Computed values

Li₂GeO₃ (Cmc2₁) by r²SCAN+SOC -> valence-band spin splitting 0.00 meV, CB spin splitting 0.00 meV
C₁₄H₁₄N₂O (P-1) by r²SCAN+SOC -> valence-band spin splitting 0.00 meV, valence-band spin-splitting coefficient α 0.00 eV Å, CB spin splitting 0.00 meV, coefficient α of the linear-in-k spin splitting in the conduction band 0.00 eV Å
HfZrN2I2 (Pmm2) by r²SCAN+SOC -> valence-band spin splitting 0.00 meV, valence-band spin-splitting coefficient α 0.06 eV Å, CB spin splitting 0.00 meV, coefficient α of the linear-in-k spin splitting in the conduction band 0.07 eV Å
chursinite (Hg₃AsO₄) by r²SCAN+SOC -> valence-band spin splitting 0.00 meV, valence-band spin-splitting coefficient α 0.00 eV Å, CB spin splitting 0.00 meV, coefficient α of the linear-in-k spin splitting in the conduction band 0.00 eV Å
wurtz-stannite SnCdAg₂S₄ by r²SCAN+SOC -> valence-band spin splitting 0.00 meV, valence-band spin-splitting coefficient α 0.06 eV Å, CB spin splitting 0.00 meV, coefficient α of the linear-in-k spin splitting in the conduction band 0.08 eV Å
Lu₂SrSe₄ (Pnma) by r²SCAN+SOC -> valence-band spin splitting 0.00 meV, valence-band spin-splitting coefficient α 0.00 eV Å, CB spin splitting 0.00 meV, coefficient α of the linear-in-k spin splitting in the conduction band 0.00 eV Å
Rb₄AtBr₃ (Cmmm) by r²SCAN+SOC -> valence-band spin splitting 0.00 meV, valence-band spin-splitting coefficient α 0.00 eV Å, CB spin splitting 0.00 meV, coefficient α of the linear-in-k spin splitting in the conduction band 0.00 eV Å
Rb2AsCl5 (I4mm) by r²SCAN+SOC -> valence-band spin splitting 0.00 meV, CB spin splitting 0.00 meV, coefficient α of the linear-in-k spin splitting in the conduction band 0.09 eV Å
C₂₀H₁₆Cl₂O₄S₂ (P-1) by r²SCAN+SOC -> valence-band spin splitting 0.00 meV, valence-band spin-splitting coefficient α 0.00 eV Å, CB spin splitting 0.00 meV, coefficient α of the linear-in-k spin splitting in the conduction band 0.00 eV Å
C₁₂H₉ClFNO₃ (P-1) by r²SCAN+SOC -> valence-band spin splitting 0.00 meV, valence-band spin-splitting coefficient α 0.00 eV Å, CB spin splitting 0.00 meV, coefficient α of the linear-in-k spin splitting in the conduction band 0.00 eV Å
C₁₃H₁₅Cl₂NO₂ (P-1) by r²SCAN+SOC -> valence-band spin splitting 0.00 meV, valence-band spin-splitting coefficient α 0.00 eV Å, CB spin splitting 0.00 meV, coefficient α of the linear-in-k spin splitting in the conduction band 0.00 eV Å
AuClF2 (Pnna) by r²SCAN+SOC -> valence-band spin splitting 0.00 meV, valence-band spin-splitting coefficient α 0.00 eV Å, CB spin splitting 0.00 meV, coefficient α of the linear-in-k spin splitting in the conduction band 0.00 eV Å
K2NaInBr4 (P2/m) by r²SCAN+SOC -> valence-band spin splitting 0.00 meV, valence-band spin-splitting coefficient α 0.00 eV Å, CB spin splitting 0.00 meV, coefficient α of the linear-in-k spin splitting in the conduction band 0.00 eV Å
OsVLiSi (F-43m) by r²SCAN+SOC -> valence-band spin splitting 6 meV, valence-band spin-splitting coefficient α 0.23 eV Å, CB spin splitting 0.00 meV
IrGaS (Pmn2₁) by r²SCAN+SOC -> valence-band spin splitting 44 meV, CB spin splitting 190 meV
K4Ru2OF10 (I4/mmm) by r²SCAN+SOC -> valence-band spin splitting 0.00 meV, valence-band spin-splitting coefficient α 0.00 eV Å, CB spin splitting 0.00 meV, coefficient α of the linear-in-k spin splitting in the conduction band 0.00 eV Å
CrNa₂O₄ (Cmcm) by r²SCAN+SOC -> valence-band spin splitting 0.00 meV, valence-band spin-splitting coefficient α 0.00 eV Å, CB spin splitting 0.00 meV, coefficient α of the linear-in-k spin splitting in the conduction band 0.00 eV Å
Se₂O₂F₂ (C2) by r²SCAN+SOC -> valence-band spin splitting 0.00 meV, valence-band spin-splitting coefficient α 0.09 eV Å, CB spin splitting 30 meV
C₆H₆Au₂N₄Sn (C2/c) by r²SCAN+SOC -> valence-band spin splitting 0.00 meV, valence-band spin-splitting coefficient α 0.00 eV Å, CB spin splitting 0.00 meV, coefficient α of the linear-in-k spin splitting in the conduction band 0.00 eV Å
S₂Cl₂ (Fdd2) by r²SCAN+SOC -> valence-band spin splitting 0.00 meV, CB spin splitting 2 meV
ZrNa₂SiO₅ (P2₁/c) by r²SCAN+SOC -> valence-band spin splitting 0.00 meV, valence-band spin-splitting coefficient α 0.00 eV Å, CB spin splitting 0.00 meV, coefficient α of the linear-in-k spin splitting in the conduction band 0.00 eV Å
BaP₃ (C2/m) by r²SCAN+SOC -> valence-band spin splitting 0.00 meV, valence-band spin-splitting coefficient α 0.00 eV Å, CB spin splitting 0.00 meV, coefficient α of the linear-in-k spin splitting in the conduction band 0.00 eV Å
MoSAt (F-43m) by r²SCAN+SOC -> valence-band spin splitting 99 meV, CB spin splitting 6 meV, coefficient α of the linear-in-k spin splitting in the conduction band 0.21 eV Å
Ta₂Al₂Sr₄Li₂ON₈ (P2₁/c) by r²SCAN+SOC -> valence-band spin splitting 0.00 meV, valence-band spin-splitting coefficient α 0.00 eV Å, CB spin splitting 0.00 meV, coefficient α of the linear-in-k spin splitting in the conduction band 0.00 eV Å
Cs₈O₃Br₂ (C2/m) by r²SCAN+SOC -> valence-band spin splitting 0.00 meV, valence-band spin-splitting coefficient α 0.00 eV Å, CB spin splitting 0.00 meV, coefficient α of the linear-in-k spin splitting in the conduction band 0.00 eV Å
C8H7ClFNO (Cc) by r²SCAN+SOC -> valence-band spin splitting 0.00 meV, CB spin splitting 0.00 meV
TiPbO₃ (R-3) by r²SCAN+SOC -> valence-band spin splitting 0.00 meV, valence-band spin-splitting coefficient α 0.00 eV Å, CB spin splitting 0.00 meV, coefficient α of the linear-in-k spin splitting in the conduction band 0.00 eV Å
Na3Cd2SbS6 (C2/m) by r²SCAN+SOC -> valence-band spin splitting 0.00 meV, valence-band spin-splitting coefficient α 0.00 eV Å, CB spin splitting 0.00 meV, coefficient α of the linear-in-k spin splitting in the conduction band 0.00 eV Å
AgYPbS₃ (C2/m) by r²SCAN+SOC -> valence-band spin splitting 0.00 meV, valence-band spin-splitting coefficient α 0.00 eV Å, CB spin splitting 0.00 meV, coefficient α of the linear-in-k spin splitting in the conduction band 0.00 eV Å
WCs₂Br₄F₂ (I4/mmm) by r²SCAN+SOC -> valence-band spin splitting 0.00 meV, valence-band spin-splitting coefficient α 0.00 eV Å, CB spin splitting 0.00 meV, coefficient α of the linear-in-k spin splitting in the conduction band 0.00 eV Å
HfLiRbO₃ (Cmcm) by r²SCAN+SOC -> valence-band spin splitting 0.00 meV, valence-band spin-splitting coefficient α 0.00 eV Å, CB spin splitting 0.00 meV, coefficient α of the linear-in-k spin splitting in the conduction band 0.00 eV Å
LaPTe (Pnma) by r²SCAN+SOC -> valence-band spin splitting 0.00 meV, valence-band spin-splitting coefficient α 0.00 eV Å, CB spin splitting 0.00 meV, coefficient α of the linear-in-k spin splitting in the conduction band 0.00 eV Å